r²SCAN with HSE06 band edges run on GaAl3O6 (R-3), F on O's site, site 18f at 0.0 0.31 0.13, in the growth that favours it most (remark: further charges may be stable) finished: formation energy at the VBM for charge state +1 = -2.95 eV, formation energy at the VBM for charge state 0 = 2.91 eV, formation energy at the VBM for charge state -1 = 10.30 eV
r²SCAN with HSE06 band edges run on YAl3N4 (Cm), substitutional Zr on the Y site, under the most favorable growth conditions for the defect (remark: further charges may be stable) finished: formation energy at the VBM for charge state +1 = -2.98 eV, formation energy at the VBM for charge state -1 = 5.06 eV
r²SCAN+rVV10 with HSE06 band edges run on Sr3SiO (Pnma), native O interstitial, under the most favorable growth conditions for the defect (remark: further charges may be stable) finished: formation energy at the VBM for charge state 0 = 1.15 eV
r²SCAN with HSE06 band edges run on Pb2(SO4)F2 (C2/c), O on F's site, in the growth that favours it most finished: formation energy at the VBM for charge state +1 = 0.87 eV, formation energy at the VBM for charge state 0 = 1.39 eV, formation energy at the VBM for charge state -1 = 2.35 eV
r²SCAN+rVV10 with HSE06 band edges run on Mg2SnSiAs4 (I-4), missing Sn atom, under the most favorable growth conditions for the defect (remark: further charges may be stable) finished: formation energy at the VBM for charge state -4 = 8.93 eV
r²SCAN with HSE06 band edges run on scheelite-type BaMoO4 (I41/a), substitutional C on the O site, under the most favorable growth conditions for the defect (remark: further charges may be stable) finished: formation energy at the VBM for charge state +3 = -4.33 eV, formation energy at the VBM for charge state +2 = -1.86 eV, formation energy at the VBM for charge state +1 = 1.09 eV, formation energy at the VBM for charge state 0 = 4.54 eV, formation energy at the VBM for charge state -1 = 8.47 eV, formation energy at the VBM for charge state -2 = 12.81 eV
r²SCAN with HSE06 band edges run on Sr3ZnPdO6 (R-3c), native O interstitial, under the most favorable growth conditions for the defect finished: formation energy at the VBM for charge state +1 = 1.22 eV, formation energy at the VBM for charge state -1 = 4.78 eV, formation energy at the VBM for charge state -2 = 7.51 eV
r²SCAN with HSE06 band edges run on BaSnF6 (R-3), Sn-on-Ba antisite defect, under the most favorable growth conditions for the defect (remark: further charges may be stable) finished: formation energy at the VBM for charge state +2 = -5.45 eV, formation energy at the VBM for charge state +1 = -2.47 eV, formation energy at the VBM for charge state 0 = 0.33 eV
r²SCAN with HSE06 band edges run on Lu2Ge2O7 (P-1), native Ge interstitial, under the most favorable growth conditions for the defect finished: formation energy at the VBM for charge state -2 = 12.95 eV
r²SCAN+rVV10 with HSE06 band edges run on ordered CdTe0.75S0.25 (Pmm2), substitutional F on the S site, under the most favorable growth conditions for the defect finished: formation energy at the VBM for charge state +1 = 0.30 eV, formation energy at the VBM for charge state 0 = 1.49 eV, formation energy at the VBM for charge state -1 = 2.31 eV
r²SCAN with HSE06 band edges run on Zn7P10 (Fdd2), Ge on P's site, site 16b at 0.05 0.37 0.6, in the growth that favours it most finished: formation energy at the VBM for charge state +1 = 0.54 eV, formation energy at the VBM for charge state 0 = 1.04 eV, formation energy at the VBM for charge state -1 = 1.64 eV
r²SCAN+rVV10 with HSE06 band edges run on NaPrTe2 (Fd-3m), substitutional Zr on the Pr site, under the most favorable growth conditions for the defect (remark: further charges may be stable) finished: formation energy at the VBM for charge state +1 = -0.94 eV, formation energy at the VBM for charge state 0 = 0.42 eV, formation energy at the VBM for charge state -1 = 2.27 eV
r²SCAN with HSE06 band edges run on IrSbTe (P213), substitutional As on the Te site, under the most favorable growth conditions for the defect finished: formation energy at the VBM for charge state 0 = 1.21 eV, formation energy at the VBM for charge state -1 = 1.21 eV
r²SCAN+rVV10 with HSE06 band edges run on Ag2Ga2Te3Se (C2), Si on Ga's site, in the growth that favours it most (remark: further charges may be stable) finished: formation energy at the VBM for charge state +1 = 0.16 eV, formation energy at the VBM for charge state -1 = 2.47 eV
r²SCAN with HSE06 band edges run on La2MgNiO6 (R-3), substitutional Al on the Mg site, under the most favorable growth conditions for the defect (remark: further charges may be stable) finished: formation energy at the VBM for charge state +1 = -1.14 eV, formation energy at the VBM for charge state 0 = 0.94 eV
r²SCAN with HSE06 band edges run on BeGeN2 (I-42d), Be vacancy, in equilibrium with the phases into which the crystal would decompose finished: formation energy at the VBM for charge state +4 = 4.48 eV, formation energy at the VBM for charge state +3 = 4.29 eV, formation energy at the VBM for charge state +2 = 4.44 eV, formation energy at the VBM for charge state +1 = 4.88 eV, formation energy at the VBM for charge state 0 = 5.89 eV, formation energy at the VBM for charge state -1 = 7.21 eV
r²SCAN with HSE06 band edges run on SrLu2O4 (Pnma), substitutional Zr on the Lu site, 4c position, (x, y, z) = (0.08, 0.25, 0.89), growth chemical potentials minimizing the defect's E_form (remark: further charges may be stable) finished: formation energy at the VBM for charge state +1 = -3.98 eV, formation energy at the VBM for charge state 0 = 0.64 eV
r²SCAN+rVV10 with HSE06 band edges run on orthorhombic PbO, missing Pb atom, under the most favorable growth conditions for the defect finished: formation energy at the VBM for charge state -2 = 4.55 eV
r²SCAN+rVV10 with HSE06 band edges run on CaMg2Bi2 (P-3m1), substitutional Pm on the Ca site, under the most favorable growth conditions for the defect (remark: further charges may be stable) finished: formation energy at the VBM for charge state +1 = -0.44 eV, formation energy at the VBM for charge state 0 = 0.49 eV
r²SCAN with HSE06 band edges run on LiBa2ReN4 (P21/m), native Re interstitial, under the most favorable growth conditions for the defect finished: formation energy at the VBM for charge state +1 = 3.46 eV, formation energy at the VBM for charge state 0 = 5.42 eV
r²SCAN with HSE06 band edges run on MgAl2S4 (Pnma), Al-on-S antisite defect, 4c position, (x, y, z) = (0.07, 0.25, 0.77), growth chemical potentials minimizing the defect's E_form (remark: further charges may be stable) finished: formation energy at the VBM for charge state +3 = -2.91 eV, formation energy at the VBM for charge state +2 = -1.05 eV, formation energy at the VBM for charge state +1 = 1.01 eV, formation energy at the VBM for charge state 0 = 3.89 eV, formation energy at the VBM for charge state -1 = 7.16 eV, formation energy at the VBM for charge state -2 = 10.77 eV
r²SCAN+rVV10 with HSE06 band edges run on CdAlAsSe (R3m), Al-on-Cd antisite defect, under the most favorable growth conditions for the defect finished: formation energy at the VBM for charge state +1 = -1.10 eV, formation energy at the VBM for charge state 0 = 0.89 eV
r²SCAN with HSE06 band edges run on Sr5Ti2N6 (C2/c), substitutional O on the N site, 8f (0.06, 0.48, 0.38), growth conditions giving the lowest defect formation energy (remark: further charges may be stable) finished: formation energy at the VBM for charge state +1 = -1.13 eV, formation energy at the VBM for charge state 0 = 1.08 eV
r²SCAN with HSE06 band edges run on AgCd2AlS4 (I-42m), substitutional F on the S site, under the most favorable growth conditions for the defect (remark: further charges may be stable) finished: formation energy at the VBM for charge state +1 = 0.20 eV, formation energy at the VBM for charge state -1 = 4.09 eV
r²SCAN with HSE06 band edges run on ZnSb2O6 (P42/mnm), interstitial O, in the growth that favours it most finished: formation energy at the VBM for charge state +2 = 2.53 eV, formation energy at the VBM for charge state +1 = 3.12 eV, formation energy at the VBM for charge state 0 = 3.75 eV
r²SCAN with HSE06 band edges run on α-Ga2O3 (R-3c), substitutional Si on the Ga site, under the most favorable growth conditions for the defect (remark: further charges may be stable) finished: formation energy at the VBM for charge state +1 = -2.62 eV, formation energy at the VBM for charge state 0 = 1.98 eV
r²SCAN with HSE06 band edges run on BeZnGe2As4 (I-4), Be-on-Zn antisite defect, under the most favorable growth conditions for the defect finished: formation energy at the VBM for charge state 0 = 0.00 eV
r²SCAN+rVV10 with HSE06 band edges run on Ba2GeTe2Se2 (P21/m), substitutional K on the Ba site, Wyckoff position 2e (0.23, 0.25, 0.56), at the chemical potential limit most favorable to the defect (remark: further charges may be stable) finished: formation energy at the VBM for charge state -1 = 0.74 eV
r²SCAN with HSE06 band edges run on Cu2ZnGeSe2S2 (Pmn21), substitutional N on the Se site, under the most favorable growth conditions for the defect finished: formation energy at the VBM for charge state 0 = 3.12 eV, formation energy at the VBM for charge state -1 = 3.17 eV
r²SCAN with HSE06 band edges run on TiGe2O6 (C2/c), V on Ti's site, in the growth that favours it most (remark: further charges may be stable) finished: formation energy at the VBM for charge state +1 = -2.22 eV, formation energy at the VBM for charge state -1 = 4.12 eV, formation energy at the VBM for charge state -2 = 9.59 eV
r²SCAN with HSE06 band edges run on BaZr(BO3)2 (R-3), native O interstitial, under the most favorable growth conditions for the defect (remark: further charges may be stable) finished: formation energy at the VBM for charge state +1 = 2.66 eV, formation energy at the VBM for charge state 0 = 2.63 eV, formation energy at the VBM for charge state -1 = 4.80 eV, formation energy at the VBM for charge state -2 = 6.79 eV
r²SCAN+rVV10 with HSE06 band edges run on Bi3SbTe6 (R-3m), missing Bi atom, under the most favorable growth conditions for the defect finished: formation energy at the VBM for charge state +3 = 1.58 eV, formation energy at the VBM for charge state +2 = 1.37 eV, formation energy at the VBM for charge state +1 = 1.07 eV, formation energy at the VBM for charge state 0 = 1.69 eV, formation energy at the VBM for charge state -3 = 1.78 eV